- SrLaAuS3 [#63]: DFT (r2SCAN) band centre from the valence band top (filled shells, S 3p) -2.31 eV
- LaAg5Cl8 [#82]: DFT (r2SCAN) band centre from the valence band top (filled shells, Cl 3p) -2.97 eV
- KInCl2 [#123]: r2SCAN+rVV10 band centre from the valence band top (filled shells, Cl 3p) -3.59 eV
- CsPb2CrBr8 [#2]: r2SCAN+U+rVV10 band centre from the valence band top (filled shells, Cr 3d) -2.22 eV, electrons per atom (filled shells, Br 4p) 5.4, band centre from the valence band top (filled shells, Br 4p) -1.66 eV
- CsTlCoCl4 [#11]: r2SCAN+U+rVV10 band centre from the valence band top (filled shells, Co 3d) -3.03 eV, electrons per atom (filled shells, Cl 3p) 5.6, band centre from the valence band top (filled shells, Cl 3p) -1.99 eV
- ThFe4As12 [Im-3]: DFT (r2SCAN) band centre from the valence band top (filled shells, As 4s) -11.03 eV, electrons per atom (filled shells, As 4p) 3.3, band centre from the valence band top (filled shells, As 4p) -3.62 eV
- CsKUSe4 [Cmcm]: r2SCAN+rVV10 band centre from the valence band top (filled shells, U 5f) -1.40 eV, electrons per atom (filled shells, Se 4p) 4.5, band centre from the valence band top (filled shells, Se 4p) -1.87 eV
- 1T-Gd2CCl2 [#164]: r2SCAN+rVV10 band centre from the valence band top (filled shells, Cl 3p) -3.86 eV
- KUBr5 [#15]: r2SCAN+U band centre from the valence band top (filled shells, Br 4p) -1.64 eV
- CuInCr4S8 [F-43m]: DFT (r2SCAN) band centre from the valence band top (filled shells, Cr 3d) -2.31 eV, electrons per atom (filled shells, S 3p) 4.7, band centre from the valence band top (filled shells, S 3p) -3.35 eV
- Rb2Sb4S7 [#2]: r2SCAN+rVV10 band centre from the valence band top (filled shells, S 3p) -2.07 eV
- K2SiSeS2 [#12]: r2SCAN+rVV10 band centre from the valence band top (filled shells, S 3p) -2.06 eV
- CsPbBiTe3 [#11]: r2SCAN+rVV10 band centre from the valence band top (filled shells, Bi 6s) -10.62 eV, electrons per atom (filled shells, Bi 6p) 2.5, electrons per atom (filled shells, Te 5s) 1.8, band centre from the valence band top (filled shells, Te 5s) -10.49 eV, electrons per atom (filled shells, Te 5p) 4.5, band centre from the valence band top (filled shells, Te 5p) -1.89 eV
- KCuThSe3 [Cmcm]: r2SCAN+rVV10 band centre from the valence band top (filled shells, Th 5f) -1.34 eV, electrons per atom (filled shells, Se 4p) 4.7, band centre from the valence band top (filled shells, Se 4p) -2.28 eV
- Sr2GeAs2 [#14]: r2SCAN+rVV10 band centre from the valence band top (filled shells, As 4p) -1.85 eV
- CdGa2Cl8 [C2/m]: r2SCAN+rVV10 band centre from the valence band top (filled shells, Cl 3p) -1.44 eV
- RbBeGaBr4 [P21/m]: r2SCAN+rVV10 band centre from the valence band top (filled shells, Br 4p) -2.13 eV
- InSbSe [#6]: r2SCAN+rVV10 band centre from the valence band top (filled shells, Sb 5p) -2.13 eV, electrons per atom (filled shells, Se 4p) 4.5, band centre from the valence band top (filled shells, Se 4p) -2.86 eV